With HSE06 with spin–orbit coupling, we obtain for holes in ZrPbS₃ in Pnma a Seebeck coefficient α for a doping density of 1e+18/cm³ at 900 K of 679 μV K⁻¹, a Seebeck coefficient α for a doping density of 1e+19/cm³ at 900 K of 481 μV K⁻¹, a Seebeck coefficient α for a doping density of 1e+20/cm³ at 900 K of 286 μV K⁻¹ and a Seebeck coefficient α for a doping density of 1e+21/cm³ at 900 K of 116 μV K⁻¹.